{"formula": "NbBa₂TlO₆", "sg": "Fm-3m, no. 225", "xc": "G0W0 with the Wannier-Mott model (from r2SCAN)", "remark": "estimated for the indirect exciton, with the direct one at 4.01 eV, and with the binding by the Wannier-Mott model", "calculated optical gap E_opt from G_0W_0 plus the Bethe-Salpeter equation [eV]": 3.86}
{"formula": "barite-type anhydrous calcium sulfate", "xc": "G0W0 with the Bethe-Salpeter equation (from r2SCAN)", "calculated optical gap E_opt from G_0W_0 plus the Bethe-Salpeter equation [eV]": 8.95, "lowest direct excitonic transition energy from G₀W₀ and the Bethe–Salpeter equation [eV]": 8.99, "calculated binding energy of the exciton associated with the optical gap [eV]": 0.95}
{"formula": "anhydrous beryllium sulfate", "sg": "I-43d, no. 220", "xc": "G0W0 with the Bethe-Salpeter equation (from r2SCAN)", "calculated optical gap E_opt from G_0W_0 plus the Bethe-Salpeter equation [eV]": 9.27, "lowest direct excitonic transition energy from G₀W₀ and the Bethe–Salpeter equation [eV]": 9.32, "calculated binding energy of the exciton associated with the optical gap [eV]": 1.34}
{"formula": "Cs₂HBr", "sg": "R-3m, no. 166", "xc": "G0W0 with the Bethe-Salpeter equation (from r2SCAN)", "remark": "estimated for the indirect exciton, with the direct one at 4.69 eV", "calculated optical gap E_opt from G_0W_0 plus the Bethe-Salpeter equation [eV]": 4.56}
{"formula": "bridgmanite (magnesium metasilicate)", "xc": "G0W0 with the Bethe-Salpeter equation (from r2SCAN)", "remark": "estimated for the indirect exciton, with the direct one at 9.05 eV", "calculated optical gap E_opt from G_0W_0 plus the Bethe-Salpeter equation [eV]": 8.96, "experiment": "MgSiO3 (enstatite, Pbca): band gap = 8.8 eV (300 K, normal-incidence specular reflectance)"}
{"formula": "YAlB₂O₆", "sg": "R-3, no. 148", "xc": "G0W0 with the Bethe-Salpeter equation (from r2SCAN)", "remark": "estimated for the indirect exciton, with the direct one at 7.52 eV", "calculated optical gap E_opt from G_0W_0 plus the Bethe-Salpeter equation [eV]": 7.40}